Computed values

Calculations on Ag3 F12 Mg4 (space group Im3̄) with r²SCAN yield a C11 of 147 GPa, a C12 of 64.7 GPa and a C44 of 38.3 GPa.
Calculations on the (Y_{Hf}–Al_{Si}) defect complex in zircon-type hafnium silicate with HSE06 (remark: shallow levels aren't counted) yield a most negative thermodynamically stable charge state of -2 e.